Computed values

Calculations on AgMg2(PO4)2 (space group P21/c) with HSE06 yield a theoretical bandgap energy of 2.14 eV.